First-principles data

| Formula | Symmetry | System | Method | Remark | Result |
|---|---|---|---|---|---|
| ScRh$_{2}$Sn | No. 139 | - | r²SCAN | - | Sc 3d partial density of states at the Fermi level per eV per Sc atom 0.27; Rh 4d partial density of states at the Fermi level per eV per Rh atom 0.28; Sn 5s partial density of states at the Fermi level per eV per Sn atom 0.017; Sn 5p partial density of states at the Fermi level per eV per Sn atom 0.24 |
| Zr8In | I4/mmm | - | r²SCAN | - | reflectivity at 450 nm 53 %; reflectivity at 550 nm 55 %; reflectivity at 633 nm 59 %; reflectivity at 650 nm 60 % |
| Au2(SeO3)2(SeO4) | Cmc21 | - | r2SCAN+rVV10 and r2SCAN | - | averaged LO-phonon energy E$_{LO}$ 59 meV |
| a-O-Hf (33.3 at.% Hf, balance O) | - | Zn-for-Hf substitution (ZnHf) | HSE | this method failed its lab check; a learned potential made the glass | site-to-site standard deviation of the ε(0/-1) transition level relative to the valence band maximum 0.35 eV; site-to-site standard deviation of the ε(-1/-2) transition level relative to the valence band maximum 0.18 eV |
| HfGeTe | P4/nmm | - | r²SCAN | - | stiffness coefficient c$_{11}$ 174 GPa; stiffness coefficient c$_{12}$ 40.8 GPa; stiffness coefficient c$_{13}$ 14.2 GPa; stiffness coefficient c$_{33}$ 24.7 GPa; stiffness coefficient c$_{44}$ 18.7 GPa; stiffness coefficient c$_{66}$ 71.5 GPa |
| Ba$_{3}$Sn$_{2}$ | No. 127 | - | r²SCAN | - | bulk modulus B$_{0}$ 24 GPa |
| beta-LaSc3(BO3)4 | R32 | electrons | r2SCAN + spin-orbit coupling | The electrons are so heavy that they may hop rather than move in bands, which the calculation assumes | 600 K Seebeck coefficient when doped to 1e+18 carriers per cubic centimeter -910 uV/K; 600 K Seebeck coefficient when doped to 1e+19 carriers per cubic centimeter -713 uV/K; 600 K Seebeck coefficient when doped to 1e+20 carriers per cubic centimeter -514 uV/K; 600 K Seebeck coefficient when doped to 1e+21 carriers per cubic centimeter -317 uV/K |
| LuNiGe$_{2}$ | No. 63 | - | r²SCAN | - | superconducting pairing gap 0.14 meV; relative variation of the superconducting energy gap Δ 89 %; London penetration depth λ$_{L}$ 51 nm; ξ 660 nm; Sommerfeld constant γ including the electron-phonon factor (1 + λ) 5.1 mJ/(K² mol of formula units); DOS at E$_{F}$ summed over both spin channels 0.36 per eV per atom |
| C2/m Ga2O3(100) on Fd-3m Si(100) | - | - | r2SCAN+rVV10 | - | minimum distance across the interface d$_{min}$ 1.64 Å |
| LaYTe$_{2}$ | No. 166 | - | r2SCAN+rVV10 | - | average volume of lanthanum atoms by Bader partitioning 24.9 Å^3; average volume of yttrium atoms by Bader partitioning 17.2 Å^3; average volume of tellurium atoms by Bader partitioning 41.4 Å^3 |
| Ni$_{4}$Zn$_{3}$In | No. 166 | - | r²SCAN | - | Ni 3d partial density of states at the Fermi level per eV per Ni atom 0.76; Zn 3d partial density of states at the Fermi level per eV per Zn atom 0.012; In 5s partial density of states at the Fermi level per eV per In atom 0.057; In 5p partial density of states at the Fermi level per eV per In atom 0.50 |
| TiTa$_{2}$Al$_{4}$ | No. 139 | - | GGA-PBEsol | - | Voigt–Reuss–Hill shear modulus 90.26 GPa; VRH-averaged elastic modulus E 222.2 GPa; elastic stiffness constant C$_{11}$ 225.7 GPa; elastic stiffness constant C$_{12}$ 106.0 GPa; elastic stiffness constant C$_{13}$ 78.91 GPa; elastic stiffness constant C$_{33}$ 259.9 GPa |